Computed values

| compound | symmetry | theory | result |
|---|---|---|---|
| MgV2Ni9 | P4/mmm, tetragonal | DFT-r2SCAN | resistivity × MFP, worst axis 53.2 ×10⁻¹⁶ Ω m² |
| Hf3Pt3Sb4 | I-43d, cubic | DFT-r2SCAN | ρ 12.85 g/cm3; energy relative to competing phases 100 meV atom⁻¹; atomisation energy per atom 5.42 eV atom⁻¹ |
| C8H16Ba2O14 | P-1, triclinic | r2SCAN+rVV10 shifted to the HSE06 gap | real part of the refractive index at 589 nm with the electric field 10° off the a axis 1.55; principal index of refraction at λ = 589 nm with vibration direction 41° from c 1.60; refractive index n at 21° from [010] (λ = 589 nm) 1.68 |
| FeAlTiO5 | Cmc21 | r2SCAN+U and HSE06 | static dielectric constant ε0 15.6 |